Computed values

Q: What does r2SCAN meta-GGA give for CaAlSiN3 (P21)?
A: The distance to the convex hull is 0.0 meV per atom, the E_coh is 5.64 eV per atom and the ρ is 3.25 g/cm^3.
Experiment gives CaAlSiN3 (Cmc21) a density of 3.26 g/cm³ (Eu2+-activated phosphor).

Task: estimate the r2SCAN meta-GGA result for CaAg9Sn2 (R-3m).
Answer: ρλ along the worst axis 18.9 ×10⁻¹⁶ Ω m²